[r²SCAN] Ba2LaFeO6 (barium lanthanum iron oxide) (space group No. 225), neutral O self-interstitial, supercell size: 30 atoms (remark: not the ground state): largest displacement of a host atom = 0.337 Å
[r²SCAN] Cs2Be2O3 (cesium beryllium oxide) (space group No. 14): ΔEf = -2.2 eV atom⁻¹
[r²SCAN] Sc2Rh5SiB2 (space group No. 127), neutral Sc vacancy, Sc-rich regime: formation energy before relaxation = 3.78 eV, change in total magnetic moment = 0.0 μ_B
[r2SCAN+rVV10] HgP2 (mercury phosphide) (space group No. 160), (0001) surface, top layer P, then P and Hg, from the bulk band edges: surface ionization potential = 5.4 eV